First-principles data

formula; symmetry; theory; result
HfAs; Fm-3m; r2SCAN meta-GGA; cell volume (8 atoms) 156.7 Å³
Fe4CoPd2Ni; I4/mmm; r2SCAN meta-GGA; cell volume (16 atoms) 201.2 Å³